Calculated properties

With r²SCAN, we obtain for Bi3Cu2Sb3O14 (R-3m) a volume of 12.7 Å³ per atom.
With r2SCAN with HSE06 band edges, we obtain for a silicon-on-zinc antisite defect in BaZn2Si2O7 (#63) (at the defect's most favorable μ limit) (remark: further charges may be stable) a formation energy with Fermi level in mid gap of 0.06 eV.
Calculations on AuSb3 (#65) with r2SCAN+rVV10 yield a nearest neighbours (Au–Sb) of 2.81 Å.
Calculations on a (100)-oriented surface of MnCoNi2 (#139) (d_slab = 5.2 Å) with N12 yield a density of states within about 0.2 eV of the Fermi level of 1.310 states/eV per atom, a spin polarisation near the Fermi level of -23.62 % and a largest spin moment on one atom of 3.556 μB.